{"compound": "Ba2ZnBiAs", "space_group": "P21/m", "system": "p-type conduction", "method": "HSE06 with spin–orbit coupling", "thermopower at 600 K for a doping level of 1e+18 cm⁻³ [μV K⁻¹]": 407, "thermopower at 600 K for a doping level of 1e+19 cm⁻³ [μV K⁻¹]": 233, "thermopower at 600 K for a doping level of 1e+20 cm⁻³ [μV K⁻¹]": 97}
{"compound": "KH3F4", "space_group": "R-3c", "system": "electron transport", "method": "r2SCAN with spin–orbit coupling", "thermopower at 600 K for a doping level of 1e+18 cm⁻³ [μV K⁻¹]": -516, "thermopower at 600 K for a doping level of 1e+19 cm⁻³ [μV K⁻¹]": -319, "thermopower at 600 K for a doping level of 1e+20 cm⁻³ [μV K⁻¹]": -140}
{"compound": "Ba3As2P", "space_group": "P-62m", "system": "p-type conduction", "method": "r2SCAN with spin–orbit coupling", "remark": "The undoped crystal's own electrons and holes change the coefficient by 10 μV/K or more up to 10¹⁸ per cm³ at 600 K and up to 10²⁰ at 900 K, and the second set's often at heavier doping and lower temperature too. Those values, of which some even have their sign reversed, hang on the gap, and on giving electrons and holes the same relaxation time. r2SCAN usually makes a gap too narrow. HSE06 gives these bands a gap of 0.91 eV", "thermopower at 600 K for a doping level of 1e+18 cm⁻³ [μV K⁻¹]": 175, "thermopower at 600 K for a doping level of 1e+19 cm⁻³ [μV K⁻¹]": 490, "thermopower at 600 K for a doping level of 1e+20 cm⁻³ [μV K⁻¹]": 312, "thermopower at 600 K for a doping level of 1e+21 cm⁻³ [μV K⁻¹]": 171}
{"compound": "Zn3WN4", "space_group": "I-42m", "system": "electron transport", "method": "HSE06 with spin–orbit coupling", "thermopower at 600 K for a doping level of 1e+18 cm⁻³ [μV K⁻¹]": -624, "thermopower at 600 K for a doping level of 1e+19 cm⁻³ [μV K⁻¹]": -426, "thermopower at 600 K for a doping level of 1e+20 cm⁻³ [μV K⁻¹]": -236, "thermopower at 600 K for a doping level of 1e+21 cm⁻³ [μV K⁻¹]": -89}